Calculated properties

We ran r²SCAN on tetragonal SmVO4 (samarium orthovanadate) in I41/a, No. 88 and found that its rms displacement along one axis at 0 K (Sm) is 0.031 Å, its rms displacement along one axis at 0 K (V) is 0.037 Å and its rms displacement along one axis at 0 K (O) is 0.058 Å. When V5IrPt4 in P4/mmm is calculated with r²SCAN, the elastic constant (C11) is 479 GPa, the elastic constant (C12) is 36.7 GPa, the elastic constant (C13) is 157 GPa, the elastic constant (C33) is 415 GPa, the elastic constant (C44) is 159 GPa and the elastic constant (C66) is 70.6 GPa. We ran r²SCAN on orthorhombic Al3Bi2Ga3P4 in Pmm2, No. 25 (using the Ga3Al3P4Sb2 cell parameters) and found that its calculated band gap is 0.5 eV. We ran r²SCAN on CaY2Pt2 in P4/mbm and found that its colour CIELAB (L*) is 76, its colour CIELAB (a*) is 5, its colour CIELAB (b*) is 9 and its colour CIELAB (C*) is 10. When the (130) surface of Ti3SiN in Cmcm is calculated with r²SCAN, the work function is 4.0 eV. When triclinic Al15AsBeHf7O40 in P1, No. 1 is calculated with r2SCAN0, the calculated band gap is 7.1 eV. We ran HSE on CsCdTiCl6 in C2 and found that its sizes of the largest moments within atomic spheres (Ti) is 0.83 μB. We ran r²SCAN on B1 holmium monoselenide and found that its colour CIELAB (L*) is 84, its colour CIELAB (a*) is 2, its colour CIELAB (b*) is 41 and its colour CIELAB (C*) is 41.